Formula; Symmetry; Theory; Correction by AFQMC to the cohesive energy [eV per atom]
CsAlS2; I4/mcm, tetragonal; AFQMC on cohesion (against r2SCAN); 0.10
HgBeTe2; I-42d, tetragonal; AFQMC on cohesion (against r2SCAN); 0.03
Rb2NaInF6; Fm-3m, cubic; AFQMC on cohesion (against r2SCAN); 0.01
antifluorite magnesium silicide; -; AFQMC on cohesion (against r2SCAN); -0.07